Mg3ZnBi (P2_1/m)
functional: r2SCAN meta-GGA
permittivity at 633 nm (ε1): -2.7
permittivity at 633 nm (ε2): 30

Y2Ru2In (Immm)
functional: r2SCAN meta-GGA
permittivity at 633 nm (ε1): 2.3
permittivity at 633 nm (ε2): 19